At the DD-RSH-CAM level, interstitial Na in NaTa3O8 [Ibam] shows a transition level ε(+/0) measured from the VBM of 5.21 eV and a donor ionization energy (+/0) of 0.01 eV. According to PBE0, V_Al in theta-Al₂O₃ [C2/m, no. 12] (remark: v_Al(+2) can rearrange into a lower defect; the host may rearrange around v_Al(+2); the host may rearrange around v_Al(+1)) has a transition level ε(2+/+) measured from the VBM of 0.46 eV. According to r²SCAN+rVV10 with HSE06 band edges, Ti on Al's site in Al2SiTe [I-42d] has a transition level ε(+/0) measured from the VBM of 0.63 eV, a donor ionization energy (+/0) of 0.95 eV, an acceptor ionization energy (0/-) of 1.27 eV and a transition level ε(0/-) measured down from the CBM of 0.31 eV. According to HSE, F_O in high-temperature monoclinic BiPO₄ (Wyck. 2e, frac. coords [0.37, 0.25, 0.6]) has a transition level ε(+/-) measured from the VBM of 4.03 eV and a transition level ε(+/-) measured down from the CBM of 1.26 eV. According to r²SCAN, electrons trapped by the film itself in a-Al₂HfO₅ (site-averaged) (remark: the same calculation in HSE06 failed its lab check; a learned potential made the glass) has an acceptor ionization energy (0/-) of 4.34 eV, a transition level ε(-/2-) measured from the VBM of 4.42 eV and a transition level ε(0/2-) measured from the VBM of 4.38 eV. At the HSE level, Hf on Sc's site in Sc2S3 [Fddd] (site 16g at 0.12 0.12 0.04) (remark: further charges may be stable) shows a transition level ε(+/0) measured from the VBM of 1.97 eV and a donor ionization energy (+/0) of 0.02 eV. At the r²SCAN with HSE06 band edges level, V_Cu in Cu₂P₇ [C2/m, no. 12] (4i site at (0.38, 0, 0.21)) shows an acceptor ionization energy (0/-) of 0.04 eV and a transition level ε(0/-) measured down from the CBM of 1.24 eV. According to r²SCAN+rVV10 with HSE06 band edges, Sr_Ag in Ag₂CdGeTe₂Se₂ [C2, no. 5] has a transition level ε(+/0) measured from the VBM of 0.79 eV and a donor ionization energy (+/0) of 0.01 eV.